crystal; space group; functional; remark; result
lanthanum sulfide; Fddd; PET-OMat-S+D3(BJ) (machine-learned potential); -; cell volume V (80 atoms) 2457 Å³
MoCo5 intermetallic; P-62m; EAM (force field); -; cell volume V (6 atoms) 71.16 Å³
O1 Sc2 Se1; R-3m; MACE-MPA-0 (machine-learned potential); -; "cell volume V (hexagonal axes, Z = 3) 184.8 Å³; volume per atom 15.40 Å³"
c-hafnium oxide; -; GGA-PBE; -; "cell volume V 129.2 Å³; number of atoms in the cell 12"
Be5ZnO6; Cm; LDA; -; cell volume V (24 atoms) 177.0 Å³
IrCo3 intermetallic; P-6m2; SevenNet-l3i5 (machine-learned potential); -; "cell volume V (4 atoms) 48.77 Å³; volume per atom 12.19 Å³"
B1 F6 Na1 Sn1; P1; r²SCAN; -; cell volume V (Z = 1) 122.9 Å³
CrFeRhGe; F-43m; GGA-PBEsol; -; "cell volume V (16 atoms) 198.0 Å³; volume per atom 12.37 Å³"
TaRuNiZn intermetallic; F-43m; LDA; -; cell volume V (Z = 4) 214.1 Å³
Fe2Co3In intermetallic; C2/m; PET-OMat-S (machine-learned potential); -; "cell volume V (12 atoms) 153.6 Å³; volume per atom 12.80 Å³"
Cu3Fe7Ni2Pd2 intermetallic; P4mm; GGA-PBEsol; -; "cell volume V 164.4 Å³; number of formula units Z 1"
ordered Mg0.6Cd0.4O; Immm; r²SCAN+D3(BJ)-ATM; -; "cell volume V (20 atoms) 215.7 Å³; volume per atom 10.78 Å³"
MnBr2; R-3m; rev-vdW-DF2; not the ground state; "cell volume V (hexagonal axes) 238.6 Å³; number of formula units Z 3"
ordered AlSb0.6As0.4; I-4m2; GGA-PBE; -; cell volume V (20 atoms) 548.8 Å³
Hg1 Mg4 S2 Se3; R3m; AM05; -; "cell volume V (hexagonal axes) 777.8 Å³; number of formula units Z 3"
S2 Te1 Y2; P-3m1; PET-OMat-S (machine-learned potential); -; cell volume V (5 atoms) 133.6 Å³
La7BiO12 (lanthanum bismuth oxide); R-3; r²SCAN+rVV10; -; "cell volume V (hexagonal axes, Z = 3) 1087 Å³; volume per atom 18.11 Å³"
D024 ZrPt3; -; r²SCAN; -; "cell volume V (16 atoms) 260.5 Å³; volume per atom 16.28 Å³"
sodium niobate; R3c; r²SCAN; -; cell volume V (hexagonal axes, Z = 6) 359.1 Å³
PdAuAl2 intermetallic; C2/m; GGA-PBEsol; -; "cell volume V 252.4 Å³; number of formula units Z 4"
NbW2CrN2; P4mm; r²SCAN; -; "cell volume V (6 atoms) 69.25 Å³; volume per atom 11.54 Å³"
HfInS2 (hafnium indium sulfide); R-3m; PET-OMat-S (machine-learned potential); -; "cell volume V (hexagonal axes) 301.1 Å³; number of formula units Z 3"
Ba3Au4Cu2 intermetallic; C2/m; GGA-PBEsol; -; "cell volume V 468.0 Å³; number of atoms in the cell 18; volume per atom 26.00 Å³"
RaZn2O3; Immm; r²SCAN; -; "cell volume V (12 atoms) 166.0 Å³; volume per atom 13.83 Å³"
hcp osmium; -; PET-OMAD-S (machine-learned potential); -; "cell volume V 27.75 Å³; number of atoms in the cell 2"
SrNb6O16 (strontium niobium oxide); Amm2; r²SCAN; -; "cell volume V 593.9 Å³; number of formula units Z 2; volume per atom 12.91 Å³"
ordered Sn0.5Ge0.5Se; C2/m; r²SCAN; -; "cell volume V 196.8 Å³; number of atoms in the cell 8; volume per atom 24.60 Å³"
GaZr3N5 (gallium zirconium nitride); Pbam; r²SCAN; -; cell volume V (Z = 4) 470.2 Å³
Ba5In intermetallic; P4/mmm; GGA-PBEsol; -; cell volume V (Z = 1) 306.4 Å³
Be1 F1 H1 O1; Pna21; r²SCAN+rVV10; -; cell volume V (16 atoms) 126.7 Å³
orthorhombic SRO; -; r²SCAN; -; "cell volume V (Z = 4) 241.6 Å³; volume per atom 12.08 Å³"
ordered Ge0.625Si0.375; Pm; r²SCAN+rVV10; -; "cell volume V 171.8 Å³; number of atoms in the cell 8"